DFT results

[DFT (r2SCAN)] Li2Sn2Se3 [C2/m, no. 12]: volume of the conventional unit cell = 346.6 Å³, number of formula units Z = 2
[DFT (r2SCAN)] IrCuB [Fdd2, no. 43]: volume of the conventional unit cell (48 atoms) = 561.1 Å³, volume per atom = 11.69 Å³
[hybrid DFT (HSE06)] Na8Al6Si6O25 [P23, no. 195]: volume of the conventional unit cell (45 atoms) = 708.3 Å³
[DFT (PBEsol)] ordered GaP0.6As0.4 [R3m, no. 160]: volume of the conventional unit cell (hexagonal axes, 30 atoms) = 632.5 Å³, volume per atom = 21.08 Å³